With DFT (r2SCAN), we obtain for Cs4SrHg3F12 (space group Im-3m) a Cs 5p orbital occupancy per atom of 6.0, a centroid of the occupied Cs 5p PDOS (E_VBM = 0) of -6.39 eV, a Hg 5d orbital occupancy per atom of 9.9, a centroid of the occupied Hg 5d PDOS (E_VBM = 0) of -4.35 eV, a F 2p orbital occupancy per atom of 5.8 and a centroid of the occupied F 2p PDOS (E_VBM = 0) of -2.65 eV.

With DFT (r2SCAN), we obtain for Rh₄ZrSc₃ (space group R3̄m, No. 166) a Sc 3d orbital occupancy per atom of 1.8, a normalized first moment of the occupied Sc 3d projected density of states about EF of -2.86 eV, a Zr 4d orbital occupancy per atom of 2.9, a normalized first moment of the occupied Zr 4d projected density of states about EF of -3.24 eV, a Rh 4d orbital occupancy per atom of 8.4 and a normalized first moment of the occupied Rh 4d projected density of states about EF of -3.15 eV.

With r²SCAN+U, we obtain for nickel(II) sulfate (space group Pnma, No. 62) a Ni 3d orbital occupancy per atom of 8.2, a centroid of the occupied Ni 3d PDOS (E_VBM = 0) of -2.55 eV, a S 3p orbital occupancy per atom of 1.2, a centroid of the occupied S 3p PDOS (E_VBM = 0) of -6.56 eV, an O 2p orbital occupancy per atom of 4.9 and a centroid of the occupied O 2p PDOS (E_VBM = 0) of -3.35 eV.

Calculations on HgPd₃ (space group I4/mmm, No. 139) with DFT (r2SCAN) yield a Pd 4d orbital occupancy per atom of 9.5, a normalized first moment of the occupied Pd 4d projected density of states about EF of -2.23 eV, a Hg 5d orbital occupancy per atom of 9.9 and a normalized first moment of the occupied Hg 5d projected density of states about EF of -7.39 eV.

With DFT (r2SCAN), we obtain for BaZnIn3 (space group I-4m2) a Ba 5p orbital occupancy per atom of 6.0, a normalized first moment of the occupied Ba 5p projected density of states about EF of -13.94 eV, a Zn 3d orbital occupancy per atom of 10, a normalized first moment of the occupied Zn 3d projected density of states about EF of -7.32 eV, an In 5s orbital occupancy per atom of 1.2 and a normalized first moment of the occupied In 5s projected density of states about EF of -5.79 eV.

With DFT (r2SCAN), we obtain for TiGeSe (space group P4/nmm) a Ti 3d orbital occupancy per atom of 2.9, a normalized first moment of the occupied Ti 3d projected density of states about EF of -2.58 eV, a Ge 4s orbital occupancy per atom of 1.3, a normalized first moment of the occupied Ge 4s projected density of states about EF of -9.22 eV, a Ge 4p orbital occupancy per atom of 2.8 and a Se 4p orbital occupancy per atom of 4.5.

Calculations on Ga₃Zn₃Mg₂ (space group Pmmm, No. 47) with DFT (r2SCAN) yield a Zn 3d orbital occupancy per atom of 10, a normalized first moment of the occupied Zn 3d projected density of states about EF of -7.76 eV, a Ga 4s orbital occupancy per atom of 1.5, a normalized first moment of the occupied Ga 4s projected density of states about EF of -6.19 eV, a Ga 4p orbital occupancy per atom of 2.9 and a normalized first moment of the occupied Ga 4p projected density of states about EF of -3.61 eV.

Calculations on Y2NbNi9 (space group P4/mmm) with DFT (r2SCAN) yield an Y 4d orbital occupancy per atom of 2.6, a normalized first moment of the occupied Y 4d projected density of states about EF of -2.66 eV, a Nb 4d orbital occupancy per atom of 4.4, a normalized first moment of the occupied Nb 4d projected density of states about EF of -3.42 eV, a Ni 3d orbital occupancy per atom of 8.9 and a normalized first moment of the occupied Ni 3d projected density of states about EF of -1.79 eV.

Calculations on Ru₂LaB₆ (space group Immm, No. 71) with DFT (r2SCAN) yield a B 2p orbital occupancy per atom of 2.4 and a normalized first moment of the occupied B 2p projected density of states about EF of -5.06 eV.

Calculations on Ca₃K₂I₈ (space group C2/m, No. 12) with r²SCAN+rVV10 yield a K 3p orbital occupancy per atom of 6.0, a centroid of the occupied K 3p PDOS (E_VBM = 0) of -12.61 eV, an I 5p orbital occupancy per atom of 5.7 and a centroid of the occupied I 5p PDOS (E_VBM = 0) of -1.04 eV.

Calculations on Au₂La₄N (space group I4/mmm, No. 139) with DFT (r2SCAN) yield a N 2p orbital occupancy per atom of 3.9 and a normalized first moment of the occupied N 2p projected density of states about EF of -2.93 eV.

With DFT (r2SCAN), we obtain for HfThN₂Se (space group P2₁/m, No. 11) a Th 6d orbital occupancy per atom of 1.8, a centroid of the occupied Th 6d PDOS (E_VBM = 0) of -2.71 eV, a Th 5f orbital occupancy per atom of 0.6, a centroid of the occupied Th 5f PDOS (E_VBM = 0) of -1.61 eV, a Hf 5d orbital occupancy per atom of 2.1 and a centroid of the occupied Hf 5d PDOS (E_VBM = 0) of -2.85 eV.

With r²SCAN+rVV10, we obtain for GeTeCl₂ (space group Pnna, No. 52) a Ge 4s orbital occupancy per atom of 1.3, a centroid of the occupied Ge 4s PDOS (E_VBM = 0) of -9.86 eV, a Ge 4p orbital occupancy per atom of 2.2, a Te 5s orbital occupancy per atom of 1.8, a centroid of the occupied Te 5s PDOS (E_VBM = 0) of -10.46 eV and a Te 5p orbital occupancy per atom of 4.1.

Calculations on Sn₂PtLa (space group Immm, No. 71) with DFT (r2SCAN) yield a La 5d orbital occupancy per atom of 2.2, a normalized first moment of the occupied La 5d projected density of states about EF of -2.53 eV, a La 4f orbital occupancy per atom of 0.2, a normalized first moment of the occupied La 4f projected density of states about EF of -1.77 eV, a Pt 5d orbital occupancy per atom of 9.0 and a normalized first moment of the occupied Pt 5d projected density of states about EF of -3.77 eV.

With r²SCAN+rVV10, we obtain for CdSb₆S₈I₄ (space group P1̄, No. 2) a Cd 4d orbital occupancy per atom of 10, a centroid of the occupied Cd 4d PDOS (E_VBM = 0) of -7.93 eV, a Sb 5s orbital occupancy per atom of 1.9, a centroid of the occupied Sb 5s PDOS (E_VBM = 0) of -8.04 eV, a Sb 5p orbital occupancy per atom of 2.4 and a S 3p orbital occupancy per atom of 4.6.

With r²SCAN+rVV10, we obtain for Re₂Tl₃NBr₁₀ (space group I4/mmm, No. 139) a N 2p orbital occupancy per atom of 3.6, a centroid of the occupied N 2p PDOS (E_VBM = 0) of -4.78 eV, a Br 4p orbital occupancy per atom of 5.3 and a centroid of the occupied Br 4p PDOS (E_VBM = 0) of -2.07 eV.